Calculated properties

r2SCAN meta-GGA predicts that amorphous SiO2 with a MoW overlayer (remark: a learned potential made the glass) has an effective work function (EWF) of 4.078 eV, a separated-electrode WF of 4.043 eV and an unrelaxed work of adhesion of 1.965 J m-2. r2SCAN meta-GGA gives amorphous HfO2 with a crystalline NbZrC2 overlayer, with 2 interfacial O atoms per nm² (remark: a learned potential made the glass; this method failed its lab check) an effective work function (EWF) of 5.292 eV. r2SCAN meta-GGA predicts that amorphous Al2O3 with a crystalline TaTiC2 overlayer, with 4.5 interfacial O atoms per nm² (remark: a learned potential made the glass; this method failed its lab check) has an effective work function (EWF) of 4.283 eV. r2SCAN meta-GGA gives amorphous HfSiO4 with a crystalline WC overlayer (remark: a learned potential made the glass; this method failed its lab check) an effective work function (EWF) of 4.484 eV.